crystal	space group	theory	result
Al2Ga2NAs3	C2	SevenNet-0 (machine-learned potential)	conventional cell volume 319.1 Å³; number of formula units Z 2
HgMg3S2Se2	No. 156	PBEsol	unit cell volume 200.3 Å³; number of formula units Z 1
AgPI2F6	No. 10	r²SCAN	conventional cell volume (10 atoms) 205.5 Å³
Nb2Co3Ir3	Fmmm	PBEsol	unit cell volume 424.0 Å³; number of formula units Z 4; volume per atom 13.25 Å³